DFT results

damiaoite (PtIn2) by DFT-r2SCAN → 5d orbital population per Pt atom (occupied states) 9.0, occupied Pt 5d band centre relative to EF -3.49 eV, 5s orbital population per In atom (occupied states) 1.1, occupied In 5s band centre relative to EF -5.92 eV, 5p orbital population per In atom (occupied states) 1.9, occupied In 5p band centre relative to EF -3.60 eV
BaRhCuSb2 (P4/nmm) by DFT-r2SCAN → 5p orbital population per Ba atom (occupied states) 6.0, occupied Ba 5p band centre relative to EF -13.62 eV, 4d orbital population per Rh atom (occupied states) 8.6, occupied Rh 4d band centre relative to EF -2.34 eV, 3d orbital population per Cu atom (occupied states) 9.8, occupied Cu 3d band centre relative to EF -3.27 eV
Ti15TaO32 (P-4m2) by r2SCAN+U → 3d orbital population per Ti atom (occupied states) 1.9, occupied Ti 3d band centre relative to EF -6.31 eV, 5d orbital population per Ta atom (occupied states) 2.3, occupied Ta 5d band centre relative to EF -7.24 eV, 2p orbital population per O atom (occupied states) 4.9, occupied O 2p band centre relative to EF -5.54 eV
NaTlZrF6 (P-31c) by DFT-r2SCAN → 2p orbital population per F atom (occupied states) 5.6, centroid of the occupied F 2p PDOS (E_VBM = 0) -2.59 eV
HfTa2Fe9 (R-3m) by DFT-r2SCAN → 5d orbital population per Hf atom (occupied states) 3.1, occupied Hf 5d band centre relative to EF -2.64 eV, 5d orbital population per Ta atom (occupied states) 4.1, occupied Ta 5d band centre relative to EF -2.80 eV, 3d orbital population per Fe atom (occupied states) 6.8, occupied Fe 3d band centre relative to EF -2.69 eV
TmPt2Sn (P63/mmc) by DFT-r2SCAN → 5p orbital population per Sn atom (occupied states) 2.8, occupied Sn 5p band centre relative to EF -3.75 eV
Pb(AsF6)F (P-1) by r2SCAN+rVV10 → 6s orbital population per Pb atom (occupied states) 1.9, centroid of the occupied Pb 6s PDOS (E_VBM = 0) -3.74 eV, 6p orbital population per Pb atom (occupied states) 0.6, centroid of the occupied Pb 6p PDOS (E_VBM = 0) -2.82 eV, 4s orbital population per As atom (occupied states) 0.6, centroid of the occupied As 4s PDOS (E_VBM = 0) -9.67 eV
Ag2ZnSeBr2 (Cmc2_1) by r2SCAN+rVV10 → 4d orbital population per Ag atom (occupied states) 9.9, centroid of the occupied Ag 4d PDOS (E_VBM = 0) -2.82 eV, 3d orbital population per Zn atom (occupied states) 10, centroid of the occupied Zn 3d PDOS (E_VBM = 0) -6.50 eV, 4p orbital population per Se atom (occupied states) 5.1, centroid of the occupied Se 4p PDOS (E_VBM = 0) -2.16 eV
Ca2Ni12Cu5 (R-3m) by DFT-r2SCAN → 3d orbital population per Ni atom (occupied states) 8.9, occupied Ni 3d band centre relative to EF -1.86 eV, 3d orbital population per Cu atom (occupied states) 9.8, occupied Cu 3d band centre relative to EF -3.16 eV
C16H9CrMnO7 (P-1) by r2SCAN+rVV10 → 2p orbital population per C atom (occupied states) 2.6, centroid of the occupied C 2p PDOS (E_VBM = 0) -5.74 eV, 2p orbital population per O atom (occupied states) 4.4, centroid of the occupied O 2p PDOS (E_VBM = 0) -6.46 eV
HoRuB2 (Pnma) by DFT-r2SCAN → 5d orbital population per Ho atom (occupied states) 2.1, occupied Ho 5d band centre relative to EF -2.89 eV, 4d orbital population per Ru atom (occupied states) 7.1, occupied Ru 4d band centre relative to EF -2.83 eV, 2p orbital population per B atom (occupied states) 2.5, occupied B 2p band centre relative to EF -3.96 eV
Sc8CP3Te3 (R-3m) by DFT-r2SCAN → 3d orbital population per Sc atom (occupied states) 1.9, 2p orbital population per C atom (occupied states) 3.5, occupied C 2p band centre relative to EF -2.76 eV, 3p orbital population per P atom (occupied states) 4.1, occupied P 3p band centre relative to EF -3.40 eV, 5s orbital population per Te atom (occupied states) 1.7